First-principles data

With r²SCAN+SOC, we obtain for Fe2Ni5Pt5 (C2/m) a magnetocrystalline anisotropy K of 1.33 MJ/m³, a magnetocrystalline anisotropy field μ₀H_A of 3.6 T, a magnetic hardness parameter κ of 1.41, a theoretical (BH)_max of 168 kJ/m³ and a μ₀M_spin of 0.92 T.

Calculations on SrFeAgP (P4/nmm) with r²SCAN+SOC yield a magnetocrystalline anisotropy K of 0.28 MJ/m³ and a magneto-crystalline anisotropy energy E_MCA of 0.15 meV per magnetic atom.

With r²SCAN+SOC, we obtain for RuHCl6 (C2/m) a magnetocrystalline anisotropy K of 1.41 MJ/m³ and a magneto-crystalline anisotropy energy E_MCA of 1.6 meV per magnetic atom.

With r²SCAN+SOC, we obtain for FeIr (R-3m) a magnetocrystalline anisotropy K of 14.3 MJ/m³ and a magneto-crystalline anisotropy energy E_MCA of 2.4 meV per magnetic atom.

Calculations on Mn(OH)Br (C2/m) with r²SCAN+SOC yield a magnetocrystalline anisotropy K of 0.058 MJ/m³ and a magneto-crystalline anisotropy energy E_MCA of 0.022 meV per magnetic atom.

With r²SCAN+SOC, we obtain for RuRhPt6 (C2/m) a magnetocrystalline anisotropy K of 0.98 MJ/m³, a magneto-crystalline anisotropy energy E_MCA of 0.37 meV per magnetic atom, a magnetocrystalline anisotropy field μ₀H_A of 8.7 T, a magnetic hardness parameter κ of 3.92, a theoretical (BH)_max of 16 kJ/m³ and a μ₀M_spin of 0.28 T.

Calculations on Fe6GaGe (P4/mmm) with r²SCAN+SOC yield a magnetocrystalline anisotropy K of -0.88 MJ/m³, a magneto-crystalline anisotropy energy E_MCA of -0.089 meV per magnetic atom and a μ₀M_spin of 1.81 T.

Calculations on RbMnSb (P4/nmm) with r²SCAN+SOC yield a magnetocrystalline anisotropy K of 0.74 MJ/m³ and a magneto-crystalline anisotropy energy E_MCA of 0.43 meV per magnetic atom.

With r²SCAN+SOC, we obtain for NbV5Ru4 (P4/mmm) a magnetocrystalline anisotropy K of -0.17 MJ/m³ and a magneto-crystalline anisotropy energy E_MCA of -0.050 meV per magnetic atom.

Calculations on MnZnSn4 (I4/mcm) with r²SCAN+SOC yield a magnetocrystalline anisotropy K of 0.62 MJ/m³ and a magneto-crystalline anisotropy energy E_MCA of 0.52 meV per magnetic atom.

Calculations on VFe2Pt6 (Fmmm) with r²SCAN+SOC yield a magnetocrystalline anisotropy K of 2.15 MJ/m³, a magneto-crystalline anisotropy energy E_MCA of 0.58 meV per magnetic atom, a magnetocrystalline anisotropy field μ₀H_A of 9.9 T, a magnetic hardness parameter κ of 3.00, a theoretical (BH)_max of 60 kJ/m³ and a μ₀M_spin of 0.55 T.

With r²SCAN+SOC, we obtain for SrMnO3 (strontium manganese trioxide) (C2/c) a magnetocrystalline anisotropy K of 0.0078 MJ/m³ and a magneto-crystalline anisotropy energy E_MCA of 0.0030 meV per magnetic atom.

Calculations on Nb2FePt (P4/mmm) with r²SCAN+SOC yield a magnetocrystalline anisotropy K of -0.69 MJ/m³, a magneto-crystalline anisotropy energy E_MCA of -0.26 meV per magnetic atom and a μ₀M_spin of 0.28 T.

Experiment gives Ni0.75Pt0.25 (alloy) a saturation moment per atom of 0.44 μB. With r²SCAN+SOC, we obtain for Ni3Pt (Pmmm) a magnetocrystalline anisotropy K of 4.40 MJ/m³, a magneto-crystalline anisotropy energy E_MCA of 0.44 meV per magnetic atom, a magnetocrystalline anisotropy field μ₀H_A of 16 T, a magnetic hardness parameter κ of 3.44, a theoretical (BH)_max of 93 kJ/m³ and a μ₀M_spin of 0.68 T.

Calculations on Bi6MnSe10 (R-3m) with r²SCAN+SOC yield a magnetocrystalline anisotropy K of -0.050 MJ/m³, a magneto-crystalline anisotropy energy E_MCA of -0.15 meV per magnetic atom and a μ₀M_spin of 0.12 T.

With r²SCAN+SOC, we obtain for Y2Mg2Fe (I4/mmm) a magnetocrystalline anisotropy K of -0.76 MJ/m³ and a magneto-crystalline anisotropy energy E_MCA of -0.57 meV per magnetic atom.